Computed values

| Compound | Space group | Theory | Result |
|---|---|---|---|
| HfTiCu | I4mm | r2SCAN+rVV10 | crystallographic density D_x 9.63 g cm⁻³; energy relative to competing phases 17 meV atom⁻¹; cohesive energy of the solid 5.36 eV per atom; electronic DOS g(E_F) 0.49 per eV per atom |
| ErNi2B2 | C2/c | PBE | crystallographic density D_x 8.31 g cm⁻³; energy relative to competing phases 152 meV atom⁻¹; electronic DOS g(E_F) 0.42 per eV per atom |